Simulation summary

- cesium cobalt sulfide Cs3CoS3 (C2/m): r²SCAN cell volume V 973.0 Å³, number of formula units Z 4
- brookite (titanium dioxide): LDA cell volume V (Z = 8) 250.0 Å³
- niobium vanadium tin oxide Nb2VSnO8 (Imm2): LDA cell volume V (Z = 2) 272.2 Å³
- TiSi3O8 (P3): SevenNet-l3i5 (machine-learned potential) cell volume V (12 atoms) 216.3 Å³
- NaAg4Br6 (Amm2): r²SCAN+rVV10 cell volume V 550.0 Å³, number of formula units Z 2
- BaLaAg2Sn2 (P-3m1): r²SCAN cell volume V 176.8 Å³, number of formula units Z 1
- LiSeH·H2O (C2/m): r²SCAN+rVV10 cell volume V (24 atoms) 301.7 Å³
- RbNaTeO4 (P6_3): r²SCAN cell volume V (Z = 2) 296.9 Å³, volume per atom 21.21 Å³
- FeSb (P63/mmc): PBEsol (remark: not the ground state) cell volume V 66.82 Å³, number of formula units Z 2
- PdCrO4 (Cmcm): r²SCAN+rVV10 cell volume V 318.2 Å³, number of formula units Z 4, volume per atom 13.26 Å³
- rock salt lanthanum nitride (Fm-3m): PBEsol cell volume V 144.5 Å³, number of atoms in the cell 8
- BaSrRhSi (R3m): PET-OMat-S (machine-learned potential) cell volume V (hexagonal axes) 404.0 Å³, number of atoms in the cell 12